Calculated properties

Within GGA-PBE, As1 Ca1 La1 Te1 [P3m1] is found to have a calculated min. direct gap of 1.01 eV.
Bi4 Cl5 O8 Y3 [P4mm] was studied in HSE, where its calculated min. direct gap equals 2.60 eV.
Within r²SCAN+rVV10, C1 Cl2 F6 Si1 [P21] is found to have a calculated min. direct gap of 7.06 eV.
Within HSEsol, K2PtS2 [Immm] is found to have a calculated min. direct gap of 3.07 eV, a calculated band gap with SOC of 2.37 eV, a density of 4.77 g cm⁻³ and a formation energy with respect to competing phases of -110 meV atom⁻¹.
Within HSEsol, Br1 Cl1 K2 [R-3m] is found to have a calculated min. direct gap of 5.71 eV, a density of 2.46 g cm⁻³ and a formation energy with respect to competing phases of 3 meV atom⁻¹.
Within HSE06+D3, zirconium tetrabromide [P2/c] is found to have a calculated min. direct gap of 3.87 eV, a density of 4.34 g cm⁻³ and a formation energy with respect to competing phases of -166 meV atom⁻¹. Experiment gives ZrBr4 (Pa-3) a density of 3.98 g/cm³.
Ba2HfO4 [Pnma] was studied in HSE, where its calculated min. direct gap equals 4.60 eV.
Fe2 La2 O3 Te2 [I4/mmm] was studied in HSE, where its calculated min. direct gap equals 2.47 eV.
Within r²SCAN+U, Mn2 O6 Sr3 [R-3m] is found to have a calculated min. direct gap of 1.67 eV.
Within HSE, La2MnAlO6 [I4/mmm] is found to have a calculated min. direct gap of 3.01 eV.
Cu3Hg2S2Cl3 [C2/m] was studied in HSE, where its calculated min. direct gap equals 1.83 eV.
Within GGA-PBE, K2MnTe2 [Ibam] is found to have a calculated min. direct gap of 1.93 eV.